Simulation summary

formula, space group, case, theory, remark, result, expt.
As2TeSe2, C2/m, -, r2SCAN + spin-orbit coupling, "The undoped crystal's own electrons and holes change the coefficient by 10 μV/K or more up to 10¹⁸ per cm³ at 600 K and up to 10¹⁹ at 900 K, and the second set's often at heavier doping and lower temperature too. Those values, of which some even have their sign reversed, hang on the gap, and on giving electrons and holes the same relaxation time. r2SCAN usually makes a gap too narrow. HSE06 gives these bands a gap of 0.91 eV", undoped Seebeck coefficient with scattering by density of states (600 K) -535 μV/K; undoped Seebeck coefficient with scattering by density of states (900 K) -379 μV/K, -
Ca6Ag2Al, Fmmm, -, r²SCAN, -, resistivity times mean free path along worst axis 42.5 ×10⁻¹⁶ Ω m², -
Na2PbVCl6, R3, -, r2SCAN+U+rVV10, -, field gradient Vzz (Pb) 1.82 ×10²¹ V/m²; field gradient's asymmetry (Pb) 0.00; field gradient Vzz (V) -0.036 ×10²¹ V/m²; field gradient's asymmetry (V) 0.00; quadrupole coupling size (V) 0.046 MHz; highest NQR line (V) 0.010 MHz, -
Fe6Ga2N, P4/mmm, -, DFT-LDA, -, density of states within about 0.2 eV of the Fermi level 0.816 states/eV per atom; spin polarisation near the Fermi level -38.14 %; largest spin moment on one atom 2.010 μB, -
Ag4CoAl5, P4/mmm, -, r²SCAN, -, density of states within about 0.2 eV of the Fermi level 0.272 states/eV per atom; spin polarisation near the Fermi level 0.16 %; largest spin moment on one atom 0.936 μB, -
SiSe, Cmc21, -, r2SCAN+rVV10, -, lattice thermal conductivity along a at 300 K by the Boltzmann equation in r2SCAN 16.96 W/(m K); lattice thermal conductivity along b at 300 K by the Boltzmann equation in r2SCAN 1.25 W/(m K); lattice thermal conductivity along c at 300 K by the Boltzmann equation in r2SCAN 13.82 W/(m K); free path beyond which half of the heat is carried at 300 K by the Boltzmann equation in r2SCAN 26.4 nm; mean lattice thermal conductivity with one isotope of each element at 300 K by the Boltzmann equation in r2SCAN 11.06 W/(m K); share of the heat-carrying phonons' scattering that is by four-phonon collisions at 300 K by the Boltzmann equation in r2SCAN 16.0 %, -
K2RuBr6, C2/m, -, r2SCAN+rVV10, -, mean spins with what they induce (Ru) 2 μB, -
Sr2Ni4AlGe3, P-4m2, -, r²SCAN, -, unscreened plasma energy of free electrons 4.35 eV; least unscreened plasma energy over polarisations 3.29 eV; lowest plasmon 14.55 eV; plasmonic quality −ε1/ε2 at 633 nm 0.55; sunlight absorbed by an opaque piece 37 %; daylight through a 10 nm film 39 %, -
RbCdClF2, P4mm, -, HSE, -, calculated least direct gap 5.01 eV; calculated band gap with spin-orbit coupling 4.97 eV, -
MgIrZn(110) surface, I4mm, thickness t = 13.3 Å, r²SCAN, -, mean distance to the nearest neighbour 2.580 Å; distance between the film's outermost nuclei 11.51 Å; shortest distance between two atoms 2.460 Å, -
CaAgIn4, Cmcm, -, r²SCAN, -, permittivity at 633 nm (ε1) -18; permittivity at 633 nm (ε2) 25, -
NaRaSc(BO3)2, R-3, -, r²SCAN, -, hole mass (in the ab plane) 1.2 m_e, -
KBe2H5, C2, -, r²SCAN, -, electron mass (along a) 0.42 m_e; electron mass (along b) 0.73 m_e; electron mass (normal to the ab plane) 3.1 m_e, -
ScCoIr2B, P4/mmm, -, r²SCAN, -, net moment 0.30 μB per atom, -
NaNiIO6, P312, -, r2SCAN + spin-orbit coupling, "The holes are so heavy that they may hop rather than move in bands, which the calculation assumes", undoped Seebeck coefficient with scattering by density of states (900 K) -291 μV/K, -
K3Fe(CN)6, P21/c, -, r²SCAN, -, Neel temperature 0.53 K; mean field temperature 0.86 K; Curie Weiss temperature -0.50 K; magnon bandwidth 0.54 meV; fastest magnon speed 0.34 km/s; slowest magnon speed 0.10 km/s, "K3Fe(CN)6 (phase not stated): Néel temperature = 0.129 K, Curie-Weiss temperature = -57 K"
RaYbCuS3, Cmcm, -, r²SCAN, -, calculated band gap with spin-orbit coupling 0.00 eV, -
MgZn2O3, P-3m1, holes, HSE06 + spin-orbit coupling, -, Seebeck coefficient at 300 K (doping 1e+18 per cm³) 702 μV/K; Seebeck coefficient at 300 K (doping 1e+19 per cm³) 504 μV/K; Seebeck coefficient at 300 K (doping 1e+20 per cm³) 311 μV/K; Seebeck coefficient at 300 K (doping 1e+21 per cm³) 161 μV/K, -
brownmillerite Sr2In2O5, -, substitutional Li on the Sr site, r2SCAN with HSE06 band edges, further charges may be stable, zero phonon line (electron capture at charge 0) 1.96 eV; relaxation energy (electron capture at charge 0) 0.87 eV; mean phonon energy (electron capture at charge 0) 45 meV; lower bound on the Huang Rhys factor (electron capture at charge 0) 19.3; classical barrier to nonradiative capture (electron capture at charge 0) 0.34 eV; emission peak if radiative (electron capture at charge 0) 1.09 eV, -
AgMg3Se4, Pm-3m, -, r²SCAN, -, absorption of a small sphere in water (400 to 700 nm) 6.1 μm²/μm³; absorption of a small sphere in water (700 to 1350 nm) 22 μm²/μm³, -
zinc-blende HgSe, F-43m, -, r²SCAN, -, density 7.86 g/cm³; cohesive energy 1.75 eV/atom; states at Fermi level 0.008 per eV per atom, "density = 8.25 g/cm³ (300 K), cohesive energy = 1.73 eV per atom"
La2SnSe, Cmcm, -, r2SCAN+rVV10, -, volume 30.2 Å³ per atom, -
ordered FeSe1.5S0.5(001) surface, Pm, "terminated by S over Fe, from the bulk band edges", HSE, -, surface electron affinity 3.86 eV, -
CsZn2In2F7, R32, -, r²SCAN, -, energy above hull 94 meV/atom; cohesive energy 3.58 eV/atom; density 4.25 g/cm³, -
ZrSnF6, Cmme, -, r2SCAN+rVV10 shifted to the HSE06 gap, -, onset of direct absorption at 1 per μm 5.35 eV; calculated onset above band gap 0.01 eV; onset of direct absorption at 10 per μm 5.53 eV; direct absorption at 589 nm 0.00 per μm; efficiency of an ideal solar cell 0.5 μm thick by direct absorption 0.0 %, -
hexagonal β-CuSCN, -, "native S interstitial, assuming phase equilibrium with the bulk decomposition products", r2SCAN with HSE06 band edges, -, formation energy with Fermi level in mid gap 1.42 eV, -
La4N2S3, C2/m, at 300 kelvin, r2SCAN+rVV10, -, cubic forces at classical thermal displacements percent of harmonic 15; four phonon percent of heat carrying phonons scattering 7; tunnelling percent of conductivity 2, -
K2Pd(CN)4, P21/c, -, r²SCAN, -, bulk over shear modulus 3.25; longitudinal sound speed 3.12 km/s; transverse sound speed 1.46 km/s; mean sound speed 1.64 km/s; Debye temperature 179 K; minimum lattice thermal conductivity 0.45 W/(m K), -
LaCuSe2, P21/c, "La vacancy, in the growth limit that most favours this defect", r2SCAN with HSE06 band edges, -, formation energy with Fermi level at valence band top (charge +1) 2.62 eV; formation energy with Fermi level at valence band top (charge -1) 2.71 eV; formation energy with Fermi level at valence band top (charge -3) 3.62 eV, -
Ca2NiRh3Si4, P-4m2, -, r²SCAN, -, mean Bader basin volume (Ca) 12.6 Å³; mean Bader basin volume (Ni) 14.7 Å³; mean Bader basin volume (Rh) 21.9 Å³; mean Bader basin volume (Si) 14.4 Å³, -
Na2IrF6, P42/mnm, -, HSE, -, calculated band gap 2.10 eV, -
chalcopyrite AgGaS2, -, "biaxially strained by +3% in the (110) plane, cell otherwise fixed", PET-OMat-S (machine-learned potential), -, lowest optical phonon at the zone centre (negative if imaginary) 35.72 cm⁻¹, -